Simulation summary

According to hybrid DFT (HSE06), the monoclinic CaMgAuAl (001) surface (C2/m) (15.1 Å thin film) has a calculated Eg of 0.00 eV.
According to DFT (r2SCAN), Ca8Ru3N8 (C2/m) has an E above hull of 52 meV atom⁻¹, an atomization energy per atom of 4.69 eV per atom and a mass density of 3.92 g cm⁻³.
At the r²SCAN+U level, hexagonal potassium hexafluorouranate(IV) (P-62m) shows a U–F nearest-neighbor distance of 2.27 Å and a K–F nearest-neighbor distance of 2.60 Å.
According to r²SCAN+rVV10 shifted to the HSE06 gap, monoclinic C13H15ClN2O (P2_1) has a photon energy hν at the 1 per micron onset of direct absorption of 3.56 eV, a calculated absorption threshold measured from the band-gap energy of 0.10 eV, a photon energy hν at the 10 per micron onset of direct absorption of 3.74 eV, an α at 589 nm (direct transitions only) of 0.00 per μm and a photovoltaic efficiency limit of a 0.5 μm film from direct optical transitions of 1.1 %.
According to DFT (r2SCAN), tetragonal CdNbIr2 (P4/mmm) has a lowest optical phonon frequency at Γ (imaginary shown as negative) of 70.76 cm^-1.
At the r²SCAN with HSE06 band edges level, a Se vacancy in monoclinic Ag2CdSiSe2S2 (C2) shows a charge-state transition level (+2/0) referenced to the VBM of 0.60 eV and a charge-state transition level (+2/0) under the CBM of 1.11 eV.
At the DFT (PBEsol) level, the neutral F interstitial in rhombohedral yttrium scandate (R-3) (40-site supercell) shows a total magnetic moment per cell of 1 Bohr magnetons and a max. atomic spin moment ms of 0.594 Bohr magnetons.
According to r²SCAN+U, monoclinic Co6OF11 (Cm) has a bulk modulus B0 of 119 GPa.
Measurements on Ba (bcc, Im-3m) find a density of 3.6 g/cm³. At the DFT (PBEsol) level, hcp barium shows an a-axis length of 4.336 Å, a cell parameter along the c axis of 7.098 Å, a mass density of 3.947 g cm⁻³ and a ⟨dNN⟩ of 4.336 Å.
At the HSE06+BSE level, Ag3SiF7 (Cm) (+3% biaxial strain in the (100) plane) shows an EB of the lowest-lying direct exciton of 1.660 eV and a lowest bright exciton energy of 2.175 eV.
At the DFT (r2SCAN) level, tetragonal CaY2Zn2 (P4/mbm) shows a net spin moment of 0.00 μ_B/atom.
At the r²SCAN+rVV10 shifted to the HSE06 gap level, C13H9N3O4Se (P-1) shows an index of refraction at 589 nm for light polarized almost perpendicular to the ac-plane of 1.58, a refractive index at 589 nm in a direction 21° from the a axis of 2.12 and a refractive index n for 589 nm light polarised at 14° to the c axis of 2.36.